Calculated properties

According to PBE, Hg₃Mg₂STe₄ (Cm) has a cell volume V (20 atoms) of 666.7 Å³.
At the r2SCAN level, B₂OsRu (Imm2) shows a cell volume V of 244.8 Å³ and a number of atoms in the cell of 24.
According to r2SCAN, Be2Zn3CdSe4Te2 (P1) has a cell volume V of 281.8 Å³, a number of atoms in the cell of 12 and a volume per atom of 23.48 Å³.
At the r2SCAN+D3 level, Ti2InC (P63/mmc) shows a cell volume V of 118.1 Å³ and a number of atoms in the cell of 8.
According to PET-OMat-S+D3(BJ) (machine-learned potential), PbHg2ZnTe4 (P3m1) has a cell volume V (Z = 1) of 286.2 Å³.
At the PET-MAD-S 1.6 (machine-learned potential) level, Cl₂KN₄Na₃ (Cm) shows a cell volume V (20 atoms) of 368.3 Å³.
At the PBEsol level, stishovite (O₂Si) (P4₂/mnm) shows a cell volume V of 47.20 Å³, a number of atoms in the cell of 6 and a volume per atom of 7.867 Å³.
According to r2SCAN, L10 GaTi has a cell volume V of 30.86 Å³ and a number of atoms in the cell of 2.
At the r2SCAN level, Ag₅Au (P4/mmm) shows a cell volume V (Z = 1) of 103.8 Å³.
According to PBE, Pr2Ni17Si9 (Fmmm) has a cell volume V of 1407 Å³, a number of formula units Z of 4 and a volume per atom of 12.56 Å³.
According to HSE06, Ba₁₇Cr₁₂PbS₃₆ (C2) has a cell volume V (Z = 2) of 3117 Å³ and a volume per atom of 23.61 Å³.
According to HSE06, La2YNi2 (Cmmm) has a cell volume V of 252.2 Å³ and a number of formula units Z of 2.
According to vdW-DF2, CsHg₂Sb₂Tl (P-3m1) has a cell volume V of 249.4 Å³ and a number of atoms in the cell of 6.
At the PET-OMat-S (machine-learned potential) level, RuV₈ (I4/mmm) shows a cell volume V of 241.4 Å³ and a number of atoms in the cell of 18.
According to r2SCAN, Mn₂Nb₃Ta (Fmm2) has a cell volume V (24 atoms) of 391.3 Å³ and a volume per atom of 16.30 Å³.
According to PBEsol, CdHgO2 (P63/mmc) has a cell volume V of 131.6 Å³, a number of atoms in the cell of 8 and a volume per atom of 16.45 Å³.